First-principles data

## C12H9BrCl2N2O4 (P-1)
r2SCAN+rVV10 results
mean Bader basin volume (C): 8.6 Å³
mean Bader basin volume (H): 6.2 Å³
mean Bader basin volume (O): 16.1 Å³
mean Bader basin volume (N): 11.8 Å³
mean Bader basin volume (Br): 33.1 Å³
mean Bader basin volume (Cl): 29.7 Å³

## F6 Na1 Rb2 Zn1 (Fm-3m)
r²SCAN results
mean Bader basin volume (Rb): 23.3 Å³
mean Bader basin volume (Na): 7.7 Å³
mean Bader basin volume (Zn): 7.3 Å³
mean Bader basin volume (F): 14.5 Å³

## MnP-type RhSb
r²SCAN results
mean Bader basin volume (Rh): 17.6 Å³
mean Bader basin volume (Sb): 19.6 Å³

## hexagonal plutonium trihydride (P63/mmc)
r²SCAN results
mean Bader basin volume (Pu): 19.1 Å³
mean Bader basin volume (H): 7.3 Å³